compound; symmetry; theory; result
RbLaPbF6; P3, No. 143; r²SCAN+rVV10; conventional cell volume (9 atoms) 142.5 Å³
CaGe3HCl5; P3m1, No. 156; vdW-DF-cx; "cell volume 255.4 Å³; number of formula units Z 1"
CaP4; P21/c, No. 14; r2SCAN; "unit cell volume (10 atoms) 231.8 Å³; volume per atom 23.18 Å³"
Ba2Ru2O7; Fd-3m, No. 227; r2SCAN; "unit cell volume 1233 Å³; number of atoms in the cell 88"
ordered BaZr0.5Ti0.5S3; P63mc, No. 186; r²SCAN+rVV10; unit cell volume (20 atoms) 481.8 Å³
BaSrHgSn; F-43m, No. 216; LDA; "unit-cell volume (16 atoms) 514.2 Å³; volume per atom 32.14 Å³"
H4SnP2F2; C2/m; HSE06+D3(BJ); volume of the unit cell (18 atoms) 254.3 Å³
KLiAlF5; Cmcm, No. 63; PBE; "unit cell volume (32 atoms) 382.7 Å³; volume per atom 11.96 Å³"
orthorhombic LaYO3; Pnma; PBEsol; volume of the unit cell (20 atoms) 299.0 Å³
BaCaAsH; P63mc, No. 186; LAK; cell volume (8 atoms) 234.2 Å³
Mg2Ni2H5; P4/mmm, No. 123; PBEsol; "volume of the conventional unit cell 70.38 Å³; number of atoms in the cell 9"
VO2(B); C2/m, No. 12; r²SCAN+U; volume of the unit cell (Z = 8) 273.1 Å³